Computed values

| formula | symmetry | functional | cell volume V [Å³] | number of atoms in the cell |
|---|---|---|---|---|
| tetragonal MgCdGe<sub>2</sub>P<sub>4</sub> | I-4, tetragonal | vdW-DF-cx | 365.8 | 16 |